Calculations on LiMnPaO₅ [#15] with r²SCAN+U yield an energy above hull (E_hull) of 137 meV atom⁻¹, a crystal density of 7.32 g/cm³ and a ΔH_f (incl. SOC) of -2.792 eV atom⁻¹.

Calculations on FrCl₄ [#1] with r²SCAN+rVV10 shifted to the HSE06 gap yield a calculated absorption onset energy minus bandgap of 0.00 eV, a photon energy at which the direct absorption coefficient reaches 10 μm⁻¹ of 3.03 eV, an optical absorption coefficient for vertical transitions at a wavelength of 589 nm of 0.00 per μm and a limiting efficiency of a 0.5-micrometre-thick solar cell based on the direct absorption spectrum of 4.2 %.

Calculations on SiS [#36] (+1% biaxial strain in the (010) plane) with rVV10 yield a DOS within ~0.2 eV of E_F of 0.026 states/eV per atom, a strain energy E_s of 1.678 meV atom⁻¹ and a mean in-plane normal stress in the tension-positive convention of 1.150 GPa.

Calculations on Ni5V2O8(OH)4 [C2/m] with r²SCAN+U shifted to the HSE06 gap yield a b-axis refractive index at 589 nm of 2.11, a refractive index for 589 nm light polarised at an angle of 10° to the a-axis of 2.11 and a refractive index n for 589 nm light polarised almost normal to the a–b plane of 2.13.